Simulation summary

| crystal | space group | theory | width of the photon-energy range with hyperbolic dispersion [eV] | mean imaginary dielectric constant ε₂ due to interband transitions at wavelengths of 800 to 2500 nm |
|---|---|---|---|---|
| Mg4RhGa | C2/c | DFT-r2SCAN | 0.00 | 63 |
| ScMg2Rh5P2 | P4/mbm | DFT-r2SCAN | 0.00 | 33 |
| RhPtGa3 | Immm | DFT-r2SCAN | 0.00 | 43 |
| Mg6Au5As | Immm | DFT-r2SCAN | 0.00 | 68 |
| LaZrNi8B2 | P6/mmm | DFT-r2SCAN | 0.00 | 52 |
| Mg6Rh5Zn | Immm | DFT-r2SCAN | 0.00 | 33 |
| AgZn3Ga12 | C2/m | DFT-r2SCAN | 0.00 | 84 |
| Y2NiIrB2N2 | P-4m2 | DFT-r2SCAN | 0.00 | 14 |
| NiCu | P-6m2 | DFT-r2SCAN | 0.00 | 37 |
| Y6AlS4 | Cmcm | DFT-r2SCAN | 0.00 | 31 |
| Y6Bi5Se | C2/m | r2SCAN+rVV10 | 0.00 | 4.3 |
| Cu6AlSi | P4/mmm | DFT-r2SCAN | 0.00 | 22 |
| BaZn3Ga4 | P4/mmm | DFT-r2SCAN | 0.00 | 43 |
| Ti2Nb2Ir | I4/mmm | DFT-r2SCAN | 0.00 | 59 |
| Hf4NiSi | I422 | DFT-r2SCAN | 0.00 | 51 |
| Sr3Pt3Al | Cmcm | DFT-r2SCAN | 0.00 | 32 |